Simulation summary

Task: estimate the r2SCAN result for Pd2AgZn (space group P4/mmm).
Answer: magnetic moment 0.00 μB/formula unit

Q: What does HSE06 give for ScCr3Se4S2 (space group P-1)?
A: The magnetic moment is 9.0 μB/formula unit.

Q: What does r²SCAN+rVV10 give for caesium copper trichloride (space group P21/c)?
A: The magnetic moment is 0.00 μB/formula unit.

Q: What does r2SCAN give for lead metastannate (space group Imma)?
A: The magnetic moment is 0.00 μB/formula unit.

Task: estimate the r2SCAN result for TlCdB5O10 (space group P21/c).
Answer: magnetic moment 0.00 μB/formula unit

Task: estimate the r2SCAN result for TaCrMo4C4 (space group P2/m) (remark: another spin order may be lower).
Answer: magnetic moment 1.56 μB/formula unit

Q: What does r2SCAN give for GdRhAs (space group I41md)?
A: The magnetic moment is 0.00 μB/formula unit.

Q: What does PBE give for barium zinc fluoride (space group Cmc21)?
A: The magnetic moment is 0.00 μB/formula unit.